Computed values

crystal & symmetry & system & functional & remark & surface ionization energy [eV] & experimental value \\
\hline
Al2Ge2O7 & C2/c & (110) surface, ending in half a plane of Ge2O2 over O, from the bulk band edges & r2SCAN & - & 7.89 & - \\
(001) orthorhombic indium oxyfluoride surface & Fddd, No. 70 & outermost layer a half-occupied layer of F, subsurface O, from the bulk band edges & r2SCAN & - & 8.56 & - \\
(0001) rhombohedral CaMnC$_{2}$O$_{6}$ surface & R-3, No. 148 & outermost layer a half-occupied layer of Mn, subsurface CO$_{3}$, from the bulk band edges & HSE06 & - & 5.99 & - \\
(110) tetragonal MgGeSb$_{2}$ surface & I-42d, No. 122 & outermost layer Sb, subsurface MgGe, from the bulk band edges & r2SCAN+rVV10 & - & 4.81 & - \\
(101) orthorhombic thulium(III) sulfide surface & Pnma, No. 62 & - & r2SCAN+rVV10 & 4f levels left out & 6.44 & - \\
(001) monoclinic In$_{2}$Ag$_{2}$SeS$_{3}$ surface & C2, No. 5 & outermost layer Ag, subsurface Se, from the bulk band edges & HSE06 & - & 6.05 & - \\
MgTa2N4 & Cmcm & (100) surface, ending in 0.5 N (out of MgTa2N4) over MgTa2N3.5 (out of MgTa2N4) and MgTa2N4, from the bulk band edges & r2SCAN & - & 6.24 & - \\
(101) orthorhombic Ba$_{2}$GeS$_{4}$ surface & Pnma, No. 62 & outermost layer 2 S, subsurface Ba, S and Ge, from the bulk band edges & r2SCAN+rVV10 & - & 5.13 & - \\
(001) triclinic K$_{2}$Cu$_{3}$Se$_{4}$O$_{12}$ surface & P-1, No. 2 & outermost layer Se, subsurface 2 O, from the bulk band edges & r2SCAN & - & 6.09 & - \\
Li4Ca2MgSi2N6 & C2/m & (20-1) surface, ending in Li2Si over 2 N, from the bulk band edges & r2SCAN & - & 3.33 & - \\
(001) molybdenum trioxide-II surface & - & outermost layer O, subsurface Mo, from the bulk band edges & r2SCAN+rVV10 & - & 8.89 & MoO3 (Pnma): surface ionisation energy 9.5 eV \\
CaZn(CO3)2 & R-3 & (01-12) surface, ending in half a plane of O over C, O, half a plane of O and CaZn, from the bulk band edges & r2SCAN & - & 7.42 & - \\
Cs2RuO2Cl4 & I4/mmm & (100) surface, 3.6 Å film & HISS+SOC & - & 8.23 & - \\
Cs2HfI6 & Fm-3m & (331) surface, ending in 2 I (out of CsI3) over CsI (out of CsI3) and Hf, from the bulk band edges & HSE06 & - & 6.42 & - \\
ilmenite-type MnSnO3 & R-3 & (0001) surface, ending in Mn over 3 O, from the bulk band edges & HSE06 & - & 5.52 & - \\
(010) triclinic RbZn$_{2}$HP$_{2}$O$_{8}$ surface & P-1, No. 2 & outermost layer O, subsurface ZnO, from the bulk band edges & HSE06 & - & 7.74 & - \\
(10-10) hexagonal CsV$_{3}$O$_{12}$Se$_{2}$ surface & P6$_{3}$, No. 173 & outermost layer 2 O, subsurface O, from the bulk band edges & HSE06 & - & 8.22 & - \\
(0001) rhombohedral Pa$_{3}$KO$_{8}$ surface & R-3m, No. 166 & - & r2SCAN+rVV10 & - & 1.65 & - \\
(010) orthorhombic AlInZnO$_{4}$ surface & Cmcm, No. 63 & outermost layer 2 O, subsurface Zn, from the bulk band edges & HSE06 & - & 8.71 & - \\
B3N2P & I-4m2 & (100) surface, 5.5 Å film & r2SCAN & - & 4.55 & - \\
(010) orthorhombic HgCd$_{2}$SeTe$_{2}$ surface & Cmc2$_{1}$, No. 36 & 11.7 Å slab & TM & - & 5.34 & - \\
(01-12) delafossite copper gallium oxide surface & R-3m, No. 166 & outermost layer O, subsurface CuGa, from the bulk band edges & r2SCAN & - & 5.08 & - \\
InAlSeS2 & Cmc21 & (010) surface & r2SCAN & - & 6.91 & - \\
(001) wolframite-type manganese molybdate surface & - & outermost layer O, subsurface O and MnMo, from the bulk band edges & r2SCAN+U & - & 6.81 & - \\